DFT results

| crystal | space group | system | method | remark | result | experiment |
|---|---|---|---|---|---|---|
| Ti4AgGaC2 | P63/mmc | - | r2SCAN | - | J_s 0.062 T; Fermi-level spin polarization -24 % | - |
| RuPtP | F-43m | +1% biaxial strain in the (110) plane | r2SCAN | - | density of states within about 0.2 eV of the Fermi energy 0.335 states/eV per atom; Fermi-surface average of v_F 8.682 10⁵ m/s; total energy per atom referenced to zero strain 2.989 meV per atom; average of the two in-plane principal stresses (tension taken as positive) 3.387 GPa | - |
| Sn4Bi | R-3m, No. 166 | - | r²SCAN+rVV10 | - | absorption cross section per particle volume (C_abs/V) for a small sphere immersed in water, 400 to 700 nm 5.2 μm²/μm³; absorption cross section per particle volume (C_abs/V) for a small sphere immersed in water, 700 to 1350 nm 1.3 μm²/μm³ | - |
| CrFe2SnC | C2/m, No. 12 | - | r²SCAN + SOC | - | orbital magnetic moment of iron with spins along the b axis 0.050 μ_B | - |
| amorphous Si79C21 at 2.414 g/cm³ | - | - | r²SCAN+rVV10 | a learned potential made the glass; this method failed its lab check; its conductivities tend to be low | Allen–Feldman thermal conductivity κ_AF at room temperature 0.746 W/m·K; thermal diffusivity (300 K) 0.418 mm²/s | - |
| RhPt2Zn4 | I4/mmm | neutral Zn vacancy, 28-atom cell | r²SCAN+D3(BJ) | - | density of states within about 0.4 eV of the Fermi energy 0.265 states/eV per atom | - |
| tetragonal NbP(001)/cubic BN(110) stack | - | - | r²SCAN+rVV10 | - | minimum interfacial distance 2.14 Å | - |
| NaCl-type SnTe | - | Se(Sn) center, substituted fraction x = 1/16 | r2SCAN | - | calculated highest occupied to lowest unoccupied eigenvalue gap 0.000 eV | - |
| MnSbSe4 | P2/m, No. 10 | - | r²SCAN+rVV10 | - | square root of the a-axis mean-square displacement of Se at 298 K 0.116 Å; r.m.s. amplitude of vibration of selenium parallel to the b axis at 298 K 0.103 Å; u_rms,∥c(Se, 298 K) 0.106 Å | - |
| AuCu3 | Pmm2 | - | PET-OMat-S (machine-learned potential) | - | ΔH_f 0.00 eV per atom | AuCu3 (L12, Pm-3m): formation enthalpy -26.8 kJ/mol |
| Ni4Zn5Ga | C2/m, No. 12 | - | r2SCAN | - | real part of the dielectric function at 633 nm -9.2; imaginary part of the dielectric constant at a wavelength of 633 nm 13 | - |
| KGdYCl4 | P1 | - | r2SCAN | - | modulus of elasticity in shear 18 GPa; elastic modulus (E) 45 GPa | - |
| Bi12SnO20 | I23 | (310) surface, ending in Bi (out of Bi2O4) over half a plane of O, O, 2 O, half a plane of O, BiO4 (out of Bi2O4) and Bi2O | r2SCAN | - | mean in-plane tensile surface stress 0.2 N/m | - |
| CsAuSiSe3 | C2/m, No. 12 | - | r²SCAN+rVV10 | - | Cs 5p orbital occupancy per atom 6.0; occupied Cs 5p band centre relative to the VBM -8.17 eV; Au 5d orbital occupancy per atom 9.6; occupied Au 5d band centre relative to the VBM -3.03 eV; Si 3p orbital occupancy per atom 2.3; Se 4p orbital occupancy per atom 4.6 | - |
| Sc3Rh2Ag | P4/mmm, No. 123 | - | r2SCAN | - | real part of the dielectric function at 633 nm -4.9; imaginary part of the dielectric constant at a wavelength of 633 nm 8.8 | - |
| Tl3Ru4O14 | C2 | - | r2SCAN | the magnetic order is undecided | maximum local magnetic moment 1.21 μ_B; J_s 0.00 T; absolute spin polarisation at the Fermi level 0.00 %; energy change from FM to the most stable non-FM ordering -77 meV per magnetic atom | - |
| film of orthorhombic W2C(010) on trirutile MgSb2O6(101) | - | - | r²SCAN+rVV10 with HSE06 band edges | this method failed a lab check: a barrier's change between two metals on one substrate | n-SBH -0.132 eV; p-SBH 3.40 eV | - |
| cubic perovskite KNbO3 | - | pressure: 16 GPa | HSE06 | - | unit-cell edge length a 3.892 Å; ρ 5.071 g/cm³; average distance from each atom to its closest neighbor 2.107 Å; shortest bond length from K to its first coordination sphere 2.752 Å; first-shell K bond distance (max.) 2.752 Å; volume strain ε_V -6.596 % | KNbO3 (E2_1 (perovskite type), Pm-3m) at ambient pressure: a = 4.02 Å (listed as cubic, diffraction); KNbO3 (cubic perovskite, Pm-3m) at ambient pressure: density 4.634 g/cm³ (calculated from crystal structure) |
| Rb2HAsO4·2H2O | P2_1/c, No. 14 | - | r2SCAN | - | calculated electronic band gap 4.89 eV | - |
| CaFe2Al9 | P6/mmm | - | r2SCAN | - | absorption cross section per particle volume (C_abs/V) for a small sphere immersed in water, 400 to 700 nm 9.0 μm²/μm³; absorption cross section per particle volume (C_abs/V) for a small sphere immersed in water, 700 to 1350 nm 3.5 μm²/μm³ | - |
| RhSb | Pnma, No. 62 | (0 0 1) facet, t_film = 9.5 Å | HSE06 | - | density of states within about 0.2 eV of the Fermi energy 0.289 states/eV per atom | - |
| Ca2HgZnSe4 | R3m, No. 160 | lattice fixed to that of Ca2HgZnS4 | evGW0@r²SCAN | - | calculated smallest direct gap 1.940 eV | - |
| purple plague (AuAl2) | - | - | r2SCAN | - | CIE 1976 lightness 65; a* 46; CIELAB yellow-blue coordinate b* 4; C* 46 | - |
| LaSiO3F | P-62c, No. 190 | holes | HSE06 + SOC | - | thermoelectric power (TEP) at 900 K with doping of 1e+18 per cubic centimetre 793 μV/K; thermoelectric power (TEP) at 900 K with doping of 1e+19 per cubic centimetre 594 μV/K; thermoelectric power (TEP) at 900 K with doping of 1e+20 per cubic centimetre 396 μV/K; thermoelectric power (TEP) at 900 K with doping of 1e+21 per cubic centimetre 196 μV/K | - |
| YNiSb | F-43m | holes | r²SCAN + SOC | The undoped crystal's own electrons and holes change the coefficient by 10 μV/K or more up to 10¹⁹ per cm³ at 600 K and up to 10²⁰ at 900 K, and the second set's often at heavier doping and lower temperature too. Those values hang on the gap, and on giving electrons and holes the same relaxation time. HSE06 gives these bands a gap of 0.39 eV | maximum S²σ/τ at room temperature 8.1 ×10¹⁰ W/(m K² s); maximum S²σ/τ at 600 K 26 ×10¹⁰ W/(m K² s); maximum S²σ/τ at 900 K 46 ×10¹⁰ W/(m K² s) | - |
| C6H12Cl2CuN4O4 | P2_1/c, No. 14 | - | r²SCAN+rVV10 | - | hole effective mass along [100] 6.3 m₀ | - |
| NaCl-type GdSb | - | - | r²SCAN+rVV10 | - | wavelength of the dip in reflectivity 500 nm; minimum reflectance of the dip 36 % | - |
| KNaMo2O6 | P4/mmm, No. 123 | - | r2SCAN | - | bulk elastic modulus 211 GPa | - |
| Y4Si2O7S3 | I41/amd | self-trapped electron | r2SCAN | no self-trapped carrier was found | E_trap 0.00 eV | - |
| VAu5As | P4/mmm | - | PET-OMat-S (machine-learned potential) | not the ground state | elastic stiffness constant C44 25.76 GPa; Hill-averaged Poisson ratio 0.407; longitudinal wave speed c_L in a polycrystal 3.139 km s⁻¹; isotropic aggregate V_S 1.245 km s⁻¹; elastic-constant Debye temperature T_D 157.8 K | - |
| Ag3PO4 | P-43n, No. 218 | (1 0 0) facet | r2SCAN | - | specific surface energy 0.52 J m⁻² | - |
| Y6SbTe3Se2 | C2/m, No. 12 | - | r²SCAN+rVV10 | - | interband ε_2 at 0.5 eV 38; interband ε_2 at 0.75 eV 17; interband ε_2 at 1 eV 16; interband ε_2 at 1.25 eV 16; interband ε_2 at 1.5 eV 7.6; interband ε_2 at 2 eV 3.9 | - |